DFT results

Compound & Space group & System & experiment & Theory & Result \\
\hline
triclinic CsLi$_{2}$Cu$_{2}$Br$_{6}$ & P$\bar{1}$, no. 2 & - & - & r2SCAN+rVV10 & energy above hull 35 meV/atom; cohesive energy 3.10 eV/atom; states at Fermi level 0.21 per eV per atom; unenhanced Sommerfeld coefficient 5.5 mJ/(mol K²); density 4.29 g/cm³ \\
monoclinic Ag$_{3}$Bi$_{2}$SnTe$_{6}$ & C2/m, no. 12 & - & - & r2SCAN+rVV10 & energy above hull 14 meV/atom; cohesive energy 2.94 eV/atom; states at Fermi level 0.18 per eV per atom; unenhanced Sommerfeld coefficient 5.0 mJ/(mol K²); density 7.92 g/cm³; formation energy with spin-orbit coupling -0.154 eV/atom \\
IrRh5Ni3 & P31m & on the lattice of Co5IrNi3 & - & PBEsol+DMFT & electronic heat capacity coefficient γ 36.288 mJ/(mol K²) \\
orthorhombic Au$_{3}$Al$_{2}$ & Pnma, no. 62 & - & - & r²SCAN & energy above hull 7 meV/atom; cohesive energy 3.85 eV/atom; states at Fermi level 0.21 per eV per atom; unenhanced Sommerfeld coefficient 2.45 mJ/(mol K²); density 12.11 g/cm³; formation energy with spin-orbit coupling -0.385 eV/atom \\
hexagonal WSe$_{2}$ & P6$_{3}$mc, no. 186 & - & WSe2 (P63/mmc): standard entropy = 103.2 J/(mol K) (298 K, from 1460-1600 K data, uncertainty 33, vapour pressure) & r2SCAN+rVV10 & vibrational entropy (50 K) 8.1 J/(mol K); vibrational entropy (100 K) 27.6 J/(mol K); vibrational entropy (200 K) 64.8 J/(mol K); vibrational entropy (298 K) 91.5 J/(mol K); vibrational entropy (600 K) 141.6 J/(mol K); vibrational entropy (1000 K) 179.4 J/(mol K) \\
tetragonal TiAu$_{2}$ & I4/mmm, no. 139 & - & - & PBEsol+DMFT & electronic heat capacity coefficient γ 6.063 mJ/(mol K²) \\
Sc4MnRu5 & P4/mmm & - & - & r²SCAN & energy above hull 22 meV/atom; cohesive energy 5.53 eV/atom; states at Fermi level 0.60 per eV per atom; unenhanced Sommerfeld coefficient 14.1 mJ/(mol K²); density 7.83 g/cm³ \\
tetragonal YFeIrSi$_{2}$ & I$\bar{4}$m2, no. 119 & (001) in-plane biaxial strain of +1% & - & PBEsol+DMFT & electronic heat capacity coefficient γ 5.915 mJ/(mol K²) \\
orthorhombic Y$_{3}$SbTe$_{2}$ & Immm, no. 71 & - & - & r2SCAN+rVV10 & energy above hull 5 meV/atom; cohesive energy 5.01 eV/atom; states at Fermi level 0.47 per eV per atom; unenhanced Sommerfeld coefficient 6.66 mJ/(mol K²); density 6.11 g/cm³; formation energy with spin-orbit coupling -1.533 eV/atom \\
monoclinic TlBi$_{2}$Sn$_{2}$PTe$_{4}$ & Cm, no. 8 & temperature: 300 & - & PET-OMat, anharmonic (SCPH), at 300 K, on a structure that the potential relaxed and DFT didn't & volume at 300 K by SCPH in a learned potential 33.73 Å³ per atom; vibrational entropy at 300 K by SCPH in a learned potential 527 J/(mol K) \\
SrMgGaAl2 & Imm2 & - & - & r²SCAN & energy above hull 0.0 meV/atom; cohesive energy 3.04 eV/atom; states at Fermi level 0.24 per eV per atom; unenhanced Sommerfeld coefficient 2.90 mJ/(mol K²); density 3.43 g/cm³ \\
orthorhombic Ti$_{2}$Nb$_{2}$VB$_{6}$ & Cmmm, no. 65 & - & - & r²SCAN & energy above hull 104 meV/atom; cohesive energy 6.68 eV/atom; states at Fermi level 0.21 per eV per atom; unenhanced Sommerfeld coefficient 5.4 mJ/(mol K²); density 5.93 g/cm³ \\
cubic Ca$_{3}$LaP$_{3}$ & P2$_{1}$3, no. 198 & - & - & r²SCAN & isochoric heat capacity (50 K) 41.3 J/(mol K); isochoric heat capacity (100 K) 103.6 J/(mol K); isochoric heat capacity (200 K) 149.8 J/(mol K); isochoric heat capacity (298 K) 162.4 J/(mol K); isochoric heat capacity (600 K) 171.5 J/(mol K); isochoric heat capacity (1000 K) 173.6 J/(mol K) \\
monoclinic Zr$_{2}$PtCu & P2$_{1}$/m, no. 11 & - & - & r²SCAN & energy above hull 0.0 meV/atom; cohesive energy 5.93 eV/atom; states at Fermi level 0.69 per eV per atom; unenhanced Sommerfeld coefficient 6.56 mJ/(mol K²); density 9.96 g/cm³; formation energy with spin-orbit coupling -0.691 eV/atom \\
cubic V$_{6}$PtSi & Pm$\bar{3}$, no. 200 & - & - & GGA-PBEsol & lowest optical phonon at the zone centre (negative if imaginary) 152.6 cm⁻¹; mean linear thermal expansion coefficient at 300 K 7.472 10⁻⁶/K; mean Grüneisen parameter at 300 K 1.745; heat capacity at constant pressure at 300 K 183.92 J/(mol K); entropy at 298.15 K 216.48 J/(mol K) \\
half-Heusler ScPtSn & - & - & - & PET-OMAD-S (machine-learned potential) & lowest optical phonon at the zone centre (negative if imaginary) 134.0 cm⁻¹; mean linear thermal expansion coefficient at 300 K 14.75 10⁻⁶/K; mean Grüneisen parameter at 300 K 2.622; heat capacity at constant pressure at 300 K 74.46 J/(mol K); entropy at 298.15 K 118.26 J/(mol K) \\